Computed values

compound & space group & system & experiment & functional & result \\
\hline
BaCu$_2$Al & P6$_3$/mmc & - & - & DFT (r2SCAN) & calculated band gap 0.00 eV \\
ordered Ba$_{0.5}$Sr$_{0.5}$CaOSe & P3m1 & lattice fixed to that of BaSrCa$_2$O$_2$S$_2$ & - & DFT (PBEsol) & lowest optical phonon at the zone centre (negative if imaginary) 47.15 cm⁻¹ \\
ordered Cd$_{0.75}$Zn$_{0.25}$Se & R3m & at 2 GPa & - & DFT (PBEsol) & lowest optical phonon at the zone centre (negative if imaginary) 24.91 cm⁻¹ \\
Na$_2$TiF$_6$ (sodium fluorotitanate) & P321 & - & refractive index = 1.412 (hexagonal, at 589 nm, along c) & r2SCAN shifted to the HSE06 gap & refractive index at long wavelengths 1.46; electronic permittivity 2.13; refractive index at 589 nm 1.47; birefringence at long wavelengths 0.008; birefringence at 589 nm 0.008; Abbe number 52 \\